formula & symmetry & theory & result \\
\hline
intermetallic MgNiPt$_{2}$ & P4/mmm, No. 123 & r²SCAN & nearest-neighbour bond length d(Mg–Pt) 2.63 Å; nearest-neighbour bond length d(Ni–Pt) 2.63 Å \\
terbium chromium boride (TbCrB$_{4}$) & Pbam, No. 55 & r²SCAN & nearest-neighbour spacing d(B–B) 1.72 Å; nearest-neighbour bond length d(Cr–B) 2.28 Å; nearest-neighbour bond length d(Tb–B) 2.63 Å \\